Simulation summary

## Ag5Hg4P8Cl5 (space group C2/m)
r2SCAN results
a-axis hole effective mass: 1.1 m0
effective mass of holes in the b direction: 1.7 m0
effective mass of holes along c*: 3.1 m0